Calculated properties

Q: What does r²SCAN give for Fe₃Ni₁₂Al (space group P4/mmm)?
A: The mean Bader basin volume V_Bader of Fe is 10.1 Å^3, the mean Bader basin volume V_Bader of Ni is 11.6 Å^3 and the mean Bader basin volume V_Bader of Al is 5.0 Å^3.

Task: estimate the r²SCAN result for TiSiS (space group P4/nmm).
Answer: mean Bader basin volume V_Bader of Ti 9.4 Å^3, mean Bader basin volume V_Bader of Si 15.8 Å^3 and mean Bader basin volume V_Bader of S 19.4 Å^3

Q: What does r²SCAN+U+rVV10 give for MnIF (space group P2₁/c)?
A: The mean Bader basin volume V_Bader of Mn is 12.1 Å^3, the mean Bader basin volume V_Bader of I is 44.7 Å^3 and the mean Bader basin volume V_Bader of F is 14.7 Å^3.

Q: What does r²SCAN give for Pd5In2Bi (space group I4/mmm)?
A: The mean Bader basin volume V_Bader of Pd is 17.7 Å^3, the mean Bader basin volume V_Bader of In is 15.8 Å^3 and the mean Bader basin volume V_Bader of Bi is 20.3 Å^3.

Q: What does r²SCAN+U give for KCr3(SO4)2(OH)6 (space group R-3m)?
A: The mean Bader basin volume V_Bader of K is 17.4 Å^3, the mean Bader basin volume V_Bader of Cr is 7.7 Å^3, the mean Bader basin volume V_Bader of H is 2.0 Å^3, the mean Bader basin volume V_Bader of S is 3.5 Å^3 and the mean Bader basin volume V_Bader of O is 14.4 Å^3.

Task: estimate the r²SCAN result for Zr₁₂AuIn₃ (space group P4/mmm).
Answer: mean Bader basin volume V_Bader of Zr 19.6 Å^3, mean Bader basin volume V_Bader of Au 29.9 Å^3 and mean Bader basin volume V_Bader of In 28.4 Å^3

Q: What does r²SCAN give for Y6O5F8 (space group P21212)?
A: The mean Bader basin volume V_Bader of Y is 12.2 Å^3, the mean Bader basin volume V_Bader of O is 14.1 Å^3 and the mean Bader basin volume V_Bader of F is 13.1 Å^3.

Task: estimate the r²SCAN result for DyMgSn (space group I4/mmm).
Answer: mean Bader basin volume V_Bader of Dy 20.0 Å^3, mean Bader basin volume V_Bader of Mg 10.5 Å^3 and mean Bader basin volume V_Bader of Sn 45.2 Å^3

Q: What does r²SCAN+U+rVV10 give for LiTl₂VBr₆ (space group P1̄)?
A: The mean Bader basin volume V_Bader of Li is 3.6 Å^3, the mean Bader basin volume V_Bader of Tl is 32.0 Å^3, the mean Bader basin volume V_Bader of V is 10.1 Å^3 and the mean Bader basin volume V_Bader of Br is 34.1 Å^3.

Q: What does r²SCAN give for MnPdRh₂S₈ (space group P2/m)?
A: The mean Bader basin volume V_Bader of Mn is 11.1 Å^3, the mean Bader basin volume V_Bader of Pd is 15.7 Å^3, the mean Bader basin volume V_Bader of Rh is 14.9 Å^3 and the mean Bader basin volume V_Bader of S is 18.5 Å^3.

Task: estimate the r²SCAN result for Sc2Pd9Sb (space group P4/mmm).
Answer: mean Bader basin volume V_Bader of Sc 9.9 Å^3, mean Bader basin volume V_Bader of Pd 17.1 Å^3 and mean Bader basin volume V_Bader of Sb 16.9 Å^3

Task: estimate the r²SCAN+rVV10 result for Cs₂LiIrCl₆ (space group P3̄m1).
Answer: mean Bader basin volume V_Bader of Cs 35.8 Å^3, mean Bader basin volume V_Bader of Li 3.4 Å^3, mean Bader basin volume V_Bader of Ir 14.8 Å^3 and mean Bader basin volume V_Bader of Cl 28.5 Å^3